formula & space group & system & functional & result \\
\hline
Eu$_{3}$Pd$_{2}$Sn$_{2}$ & Pbcm & - & r2SCAN & Eu 5d PDOS at E$_{F}$ (states/eV/Eu atom) 0.43; Eu 4f PDOS at E$_{F}$ (states/eV/Eu atom) 0.68; Pd 4d PDOS at E$_{F}$ (states/eV/Pd atom) 0.26; Sn 5s PDOS at E$_{F}$ (states/eV/Sn atom) 0.021; Sn 5p PDOS at E$_{F}$ (states/eV/Sn atom) 0.60 \\
AgF$_{12}$Ta$_{2}$ & P-1 & - & r²SCAN+rVV10 & average self-force constant of Ag 212 N/m; average self-force constant of Ta 731 N/m; average self-force constant of F 163 N/m \\
barium nickelate & P6_3mc & +1.6% [1-100] uniaxial strain & PBEsol & frequency of the lowest Γ-point optical mode (negative values denote imaginary frequencies) 42.59 cm^-1 \\
AuMnZn$_{2}$ & I-4m2 & - & r2SCAN & local magnetic moment on Mn 3.99 μB; local magnetic moment on Au 0.06 μB \\